{"compound": "Sc2Ru2C3", "space_group": "C2/m", "method": "DFT (r2SCAN)", "V_zz(Sc) [×10²¹ V/m²]": 1.93, "quadrupole asymmetry parameter for scandium": 0.32, "magnitude of C_Q(Sc) [MHz]": 10.3, "highest nuclear quadrupole resonance frequency of scandium [MHz]": 2.18, "V_zz(Ru) [×10²¹ V/m²]": -5.74, "quadrupole asymmetry parameter for ruthenium": 0.87}
{"compound": "BiInBr6 (bismuth indium bromide)", "space_group": "C2", "method": "r2SCAN+rVV10 shifted to the HSE06 gap", "direct absorption onset at α = 1 μm⁻¹ [eV]": 3.81, "theoretical onset energy in excess of the band gap E_g [eV]": 0.30, "direct absorption onset at α = 10 μm⁻¹ [eV]": 3.99, "589 nm absorption coefficient due to k-conserving transitions [per μm]": 0.00, "ideal solar cell efficiency η (thickness L = 0.5 μm, direct absorption) [%]": 0.2}
{"compound": "intermetallic NbGaAl2", "space_group": "I-4m2", "method": "DFT (r2SCAN)", "K_0 [GPa]": 137}
{"compound": "LiAuF6", "space_group": "R-3", "method": "DFT (r2SCAN)", "per-axis rms displacement of Li atoms from equilibrium at 0 K [Å]": 0.093, "per-axis rms displacement of Au atoms from equilibrium at 0 K [Å]": 0.033, "per-axis rms displacement of F atoms from equilibrium at 0 K [Å]": 0.066}
{"compound": "CrVO5 (chromium vanadium oxide)", "space_group": "Pnma", "method": "r2SCAN+U", "V_zz(Cr) [×10²¹ V/m²]": 2.59, "quadrupole asymmetry parameter for chromium": 1, "magnitude of C_Q(Cr) [MHz]": 9.41, "highest nuclear quadrupole resonance frequency of chromium [MHz]": 5.43, "V_zz(V) [×10²¹ V/m²]": 2.29, "quadrupole asymmetry parameter for vanadium": 0.71}
{"compound": "intermetallic Ti4CuAl5", "space_group": "P3m1", "system": "neutral v(Al) (site 4 of 5), 40-atom cell", "method": "vdW-DF2", "density of states within about 0.4 eV of the Fermi energy [states/eV per atom]": 0.850}
{"compound": "Ca2BiO4 (calcium bismuth oxide)", "space_group": "Pbam", "method": "DFT (r2SCAN)", "imaginary dielectric function ε_2 (interband only) at 0.5 eV": 0.01, "imaginary dielectric function ε_2 (interband only) at 0.75 eV": 0.00, "imaginary dielectric function ε_2 (interband only) at 1 eV": 0.00, "imaginary dielectric function ε_2 (interband only) at 1.25 eV": 0.00, "imaginary dielectric function ε_2 (interband only) at 1.5 eV": 0.00, "imaginary dielectric function ε_2 (interband only) at 2 eV": 0.00}
{"compound": "WMo3Se8", "space_group": "Imm2", "system": "neutral W-on-Mo antisite (site 2 of 2), 24-atom cell, from the pure elements", "method": "hybrid DFT (HSE06)", "remark": "doubtful: it includes the strain energy of another functional's geometry", "defect formation enthalpy ΔH_f [eV]": 0.37}
{"compound": "LaAg(SeO4)2", "space_group": "P-1", "method": "DFT (r2SCAN)", "non-SOC r2SCAN band gap [eV]": 2.88}
{"compound": "Fe2Rh9Pd", "space_group": "P4/mmm", "method": "DFT (r2SCAN)", "mean Bader basin volume V_Bader of Fe [Å3]": 9.8, "mean Bader basin volume V_Bader of Rh [Å3]": 14.5, "mean Bader basin volume V_Bader of Pd [Å3]": 13.9}
{"compound": "intermetallic HfTaNbIr", "space_group": "F-43m", "method": "DFT-PBEsol", "K_0 [GPa]": 219}
{"compound": "Ca2Cu3Ga6", "space_group": "P-62m", "method": "DFT (r2SCAN)", "hyperbolic window width [eV]": 0.00, "average imaginary part of the interband relative permittivity (800–2500 nm)": 54}
{"compound": "Rb2Hg3S4", "space_group": "Ibam", "system": "S vacancy", "method": "r2SCAN+rVV10 with HSE06 band edges", "E_ZPL (electron capture, initial charge +2) [eV]": 1.42, "classical nonradiative multiphonon (NMP) barrier for electron capture in charge state +2 [eV]": 0.00}
{"compound": "zinc-blende aluminum monophosphide", "space_group": "F-43m", "method": "DFT (r2SCAN)", "average volume per atom [Å³/atom]": 20.6}
{"compound": "SrPdTeO6", "space_group": "P312", "system": "holes", "method": "r2SCAN with spin–orbit coupling", "thermoelectric power (TEP) at 600 K with doping of 1e+18 per cubic centimetre [uV/K]": 773, "thermoelectric power (TEP) at 600 K with doping of 1e+19 per cubic centimetre [uV/K]": 575, "thermoelectric power (TEP) at 600 K with doping of 1e+20 per cubic centimetre [uV/K]": 378, "thermoelectric power (TEP) at 600 K with doping of 1e+21 per cubic centimetre [uV/K]": 192}
{"compound": "intermetallic YMg6Ni6", "space_group": "Immm", "method": "DFT (r2SCAN)", "closest Ni–Ni contact distance [Å]": 2.54, "nearest-neighbour bond length d(Mg–Ni) [Å]": 2.58, "nearest-neighbour bond length d(Y–Mg) [Å]": 2.91}